First-principles data

At the r²SCAN level, Zr2Zn3Ga3 [Pmmm, #47] shows a shortest Zn–Ga distance of 2.80 Å and a shortest Zr–Ga distance of 2.83 Å.

At the r²SCAN level, AgCrSnSe4 [Imma, #74] shows a shortest Cr–Se distance of 2.57 Å, a shortest Ag–Se distance of 2.58 Å and a shortest Sn–Se distance of 2.70 Å.

At the r²SCAN level, HgZrF5 [P21/c, #14] shows a shortest Zr–F distance of 2.00 Å and a shortest Hg–F distance of 2.16 Å.

At the r2SCAN+rVV10 level, C10H7Br3N2O [P-1, #2] shows a shortest C–H distance of 1.08 Å, a shortest O–N distance of 1.26 Å, a shortest C–N distance of 1.32 Å, a shortest C–C bond length of 1.37 Å and a shortest C–Br distance of 1.90 Å.

At the r²SCAN level, CuZr6N4 [Cmcm, #63] shows a shortest Zr–N distance of 2.22 Å and a shortest Cu–Zr distance of 2.64 Å.

At the r2SCAN+rVV10 level, Cs3Rb2KH6 [C2/m, #12] shows a shortest K–H distance of 2.88 Å, a shortest Rb–H distance of 2.96 Å and a shortest Cs–H distance of 3.09 Å.

According to r²SCAN, ordered Ta2.5Nb2.5Si3 [Cm, #8] has a shortest Si–Si bond length of 2.55 Å, a shortest Ta–Ta bond length of 2.55 Å, a shortest Nb–Si distance of 2.64 Å and a shortest Ta–Si distance of 2.65 Å.

At the r²SCAN level, Yb2AlGe3 [Pnma, #62] shows a shortest Ge–Ge bond length of 2.49 Å, a shortest Al–Ge distance of 2.55 Å and a shortest Yb–Ge distance of 2.99 Å.

According to r²SCAN, Cu2Ga2Se3S [C2] has a shortest Cu–S distance of 2.27 Å, a shortest Ga–S distance of 2.32 Å and a shortest Cu–Se distance of 2.41 Å.

At the r2SCAN+rVV10 level, C11H8IN3O2 [P-1, #2] shows a shortest H–N distance of 1.02 Å, a shortest H–O distance of 1.03 Å, a shortest C–H distance of 1.08 Å, a shortest C–N distance of 1.16 Å, a shortest C–O distance of 1.23 Å and a shortest C–C bond length of 1.38 Å.

At the r2SCAN+rVV10 level, Ba2SnBiAs [P21/m, #11] shows a shortest Sn–As distance of 2.62 Å, a shortest Sn–Bi distance of 3.00 Å and a shortest Ba–As distance of 3.11 Å.

At the r2SCAN+rVV10 level, Pm7RhBr12 [R-3, #148] shows a shortest Pm–Rh distance of 2.74 Å and a shortest Pm–Br distance of 2.93 Å.

According to r²SCAN, Sr2Ag7 [R-3m, #166] has a shortest Ag–Ag bond length of 2.83 Å and a shortest Sr–Ag distance of 3.31 Å.

At the r2SCAN+rVV10 level, VN3S2Br2 [P-1] shows a shortest N–S distance of 1.58 Å, a shortest V–N distance of 1.72 Å and a shortest V–Br distance of 2.41 Å.

According to r2SCAN+rVV10, KAuI2Br2 [P21/c, #14] has a shortest Au–Br distance of 2.46 Å, a shortest Au–I distance of 2.66 Å and a shortest K–Br distance of 3.42 Å.

At the r²SCAN level, SrMgZn10 [Pmmm, #47] shows a shortest Zn–Zn bond length of 2.54 Å, a shortest Mg–Zn distance of 2.85 Å and a shortest Sr–Zn distance of 3.17 Å.

At the r²SCAN level, Ba2AgZn3In4 [P-4m2, #115] shows a shortest Zn–In distance of 2.74 Å, a shortest Ag–In distance of 2.78 Å and a shortest Ba–Zn distance of 3.64 Å.

At the r²SCAN level, Y3Sn7 [Cmmm, #65] shows a shortest Sn–Sn bond length of 2.97 Å and a shortest Y–Sn distance of 3.15 Å.

According to r²SCAN, La4RuIn2 [P21/m] has a shortest La–Ru distance of 2.47 Å, a shortest Ru–In distance of 2.81 Å and a shortest In–In bond length of 3.08 Å.

At the r2SCAN+U+rVV10 level, Cu(BF4)2 [C2/m, #12] shows a shortest B–F distance of 1.34 Å and a shortest Cu–F distance of 1.95 Å.

According to r²SCAN, Na4Zr2Ge3O12 [R-3c, #167] has a shortest Ge–O distance of 1.75 Å, a shortest Zr–O distance of 2.04 Å and a shortest Na–O distance of 2.42 Å.

At the r²SCAN level, NbVCu2Si4 [P4mm, #99] shows a shortest Cu–Si distance of 2.39 Å, a shortest Si–Si bond length of 2.49 Å, a shortest V–Si distance of 2.55 Å and a shortest Nb–Si distance of 2.63 Å.

At the r²SCAN level, NaGe3P3 [Pmc21, #26] shows a shortest Ge–P distance of 2.32 Å and a shortest Na–P distance of 2.98 Å.

At the r2SCAN+rVV10 level, (NO2)TaF6 [Cmmm, #65] shows a shortest N–O distance of 1.11 Å and a shortest Ta–F distance of 1.90 Å.